compound; symmetry; functional; remark; result
orthorhombic Ti6W3Co2Ni; Cmmm; HSE06; doubtful: the cells may be in different spin or electronic states, so their differences needn't come from the stated change; "volume of the conventional unit cell 347.7 Å³; number of formula units Z 2; volume per atom 14.49 Å³"
orthorhombic Ca7YPd8; Pmm2; r²SCAN; -; volume of the conventional unit cell (Z = 1) 368.0 Å³
GdAgAl4Ge2; R-3m; HSE06; -; volume of the conventional unit cell (hexagonal axes, Z = 3) 481.7 Å³
tetragonal Rh2InGa; P4/mmm; r2SCAN+rVV10; -; "volume of the conventional unit cell (4 atoms) 59.32 Å³; volume per atom 14.83 Å³"
YGaSb2O8; P2/c; HSE06; -; "volume of the conventional unit cell 275.8 Å³; number of atoms in the cell 24"
RhAl2; Fm-3m; r²SCAN; -; "volume of the conventional unit cell 198.0 Å³; number of atoms in the cell 12"
NaCl-type cupric oxide; -; PBEsol; -; volume of the conventional unit cell (Z = 4) 72.95 Å³
monoclinic AlVBO5; P2_1/c; r2SCAN+U; -; volume of the conventional unit cell (32 atoms) 283.2 Å³
orthorhombic RuWO5; Amm2; r²SCAN; -; "volume of the conventional unit cell 179.8 Å³; number of formula units Z 2"
cubic BaRuIn3; Pm-3m; SevenNet-0 (machine-learned potential); -; "volume of the conventional unit cell 144.8 Å³; number of formula units Z 1"
trigonal CuBiPCl; P3m1; PBE+D3(BJ); -; volume of the conventional unit cell (4 atoms) 100.8 Å³
trigonal Li2ZrCl6 (lithium zirconium chloride); P-31m; r²SCAN; -; "volume of the conventional unit cell 196.7 Å³; number of formula units Z 1; volume per atom 21.85 Å³"
K2LiP; R3m; PET-OMat-S (machine-learned potential); doubtful: it relaxed to a cell whose proportions differ from the given one's by over 8%; "volume of the conventional unit cell (hexagonal axes) 373.0 Å³; number of formula units Z 3"
monoclinic Cs3P2BrCl8; C2/m; r²SCAN; -; volume of the conventional unit cell (Z = 2) 866.1 Å³
orthorhombic TaNbS5; Immm; PBEsol; -; "volume of the conventional unit cell (Z = 4) 667.9 Å³; volume per atom 23.86 Å³"
tetragonal Co2PtRh12; I4/m; r²SCAN; -; "volume of the conventional unit cell (Z = 2) 406.8 Å³; volume per atom 13.56 Å³"